When Ti2TaZr in Fm-3m is calculated with SCAN, the unit cell volume is 291.7 Å³ and the number of atoms in the cell is 16.

We ran DFT-LDA on W3Se4STe in Cm and found that its volume of the unit cell (18 atoms) is 363.8 Å³ and its volume per atom is 20.21 Å³.

We ran MACE-MPA-0 (machine-learned potential) on Co2RhIr in P2/m and found that its conventional cell volume is 53.45 Å³ and its number of formula units Z is 1.

We ran r2SCAN meta-GGA on Pb2BeMgP4 in I-4 and found that its unit-cell volume is 376.7 Å³ and its number of atoms in the cell is 16.

We ran PET-MAD-S 1.6 (machine-learned potential) on BiLiCs2 in Cmcm and found that its conventional cell volume (16 atoms) is 738.9 Å³.

When Mg7PbS4Se2Te2 in I4mm is calculated with r2SCAN meta-GGA, the cell volume is 698.5 Å³, the number of formula units Z is 2 and the volume per atom is 21.83 Å³.

We ran SevenNet-0+D3(BJ) (machine-learned potential) on ordered K0.5Li0.5NbO3 in R3 and found that its volume of the conventional unit cell (hexagonal axes, 30 atoms) is 379.0 Å³.

When Ag4P3 in P-1 is calculated with r²SCAN+rVV10, the volume of the conventional unit cell (56 atoms) is 1016 Å³.

We ran r2SCAN meta-GGA on ScAlSi in Cmcm and found that its unit cell volume is 205.9 Å³ and its number of formula units Z is 4.

We ran r2SCAN meta-GGA on GaAuY2O5 in P31m and found that its volume of the unit cell (27 atoms) is 380.4 Å³ and its volume per atom is 14.09 Å³.

When Ni2CaO4 in P2/c is calculated with r²SCAN+U, the cell volume (28 atoms) is 312.8 Å³ and the volume per atom is 11.17 Å³.

When Ta5Sb4 in I4/m is calculated with r2SCAN meta-GGA, the conventional cell volume (18 atoms) is 379.1 Å³ and the volume per atom is 21.06 Å³.